DFT results

Ho2Si4CN6 in P21/c, #14, antisite carbon on the nitrogen sublattice, site 4e at 0.46 0.71 0.99; DD-RSH-CAM (remark: 4f levels left out); transition level ε(1+/0) measured from the VBM: 0.59 eV; transition level ε(1+/0) measured down from the CBM: 4.42 eV; transition level ε(0/1-) measured from the VBM: 1.91 eV; transition level ε(0/1-) measured down from the CBM: 3.10 eV
Ru2YbO6 in P-31m, #162; r²SCAN; cell volume per atom: 12 A^3/atom
ZnAg2SiS4 in Fmm2; HSE06; cell volume per atom: 21 A^3/atom
FeLiP2O7 in P21, #4; r2SCAN+U; shear modulus: 47.1 GPa; modulus of elasticity in tension: 115 GPa; Poisson coefficient: 0.22; calculated density: 3.04 g/cc; bulk modulus −V(∂P/∂V): 60.5 GPa; A^U: 0.69
C26H22CuN8O12 in P-1, #2; r2SCAN+SOC; μ_orb of Cu (spins ∥ [1 −0.40 0.05]): 0.022 μ_B; μ_orb of Cu (spins ∥ [−0.05 1 0.71]): 0.022 μ_B
ilmenite-type CaSnO3 (0001) with a Bi4Se3 (0001) overlayer; r2SCAN+rVV10; shortest nearest-neighbor distance across the interface: 3.08 Å; potential step due to the interface dipole: 0.935 eV
Ga2In2Ba in I4/mmm, #139; r²SCAN; Ba 5d partial density of states at the Fermi level per eV per Ba atom: 0.14; In 5s partial density of states at the Fermi level per eV per In atom: 0.063; In 5p partial density of states at the Fermi level per eV per In atom: 0.12; Ga 4s partial density of states at the Fermi level per eV per Ga atom: 0.013; Ga 4p partial density of states at the Fermi level per eV per Ga atom: 0.18
Ga3Ru2La3 in C2/m, #12; r²SCAN; density of electronic states at ε_F: 0.53 per eV per atom
BaCaCu10 in Pmmm; r²SCAN; ΔE_f: 0.0 eV per atom
AgBa4Sb3O12 in Im-3m, #229, electrons in the conduction band; r2SCAN+SOC (remark: The undoped crystal's own electrons and holes change the coefficient by 10 μV/K or more up to 10¹⁸ per cm³ at 600 K and up to 10¹⁹ at 900 K, and the second set's often at heavier doping and lower temperature too. Those values hang on the gap, and on giving electrons and holes the same relaxation time. r2SCAN usually makes a gap too narrow. HSE06 gives these bands a gap of 1.23 eV); S (300 K, doping 1e+18 cm⁻³): -322 μV/K; S (300 K, doping 1e+19 cm⁻³): -143 μV/K; S (300 K, doping 1e+20 cm⁻³): -38 μV/K
Hf2Co7 in Fmmm; r²SCAN; hafnium electric field gradient (V_zz): 9.61 ×10²¹ V/m²; η_Q(Hf): 0.50; absolute value of eQV_zz/h at the hafnium nucleus: 783 MHz; highest-frequency Hf NQR line: 163 MHz
Cu2AgHS2O10 in C2/m, #12; r2SCAN shifted to the HSE06 gap; calculated E_onset − E_g: 0.22 eV; direct optical absorption onset E_onset at 10 μm⁻¹: 1.73 eV; direct-transition absorption coefficient α(589 nm): 34 per μm; maximum theoretical PV efficiency for a 0.5-micrometer-thick absorber (direct absorption only): 24.9 %
C14H20O3S in C2, #5; HSE06; calculated bandgap energy: 5.1 eV
BeLa2O4 in P21/c, #14, (100)-oriented surface; r²SCAN (remark: perhaps lowered by a distortion); specific surface energy: 1.0 J/m²
Ca5SrO6 in C2/m, #12, (111)-oriented surface, top layer Ca2O2, then Ca2O2, from the bulk band edges; r²SCAN; surface electron affinity: 0.4 eV
HfS3 in P21/m, #11, chlorine at the sulfur position, site 2e at 0.74 0.25 0.45; HSE06 (remark: further charges may be stable); transition level ε(1+/0) measured from the VBM: 1.87 eV; transition level ε(1+/0) measured down from the CBM: 0.10 eV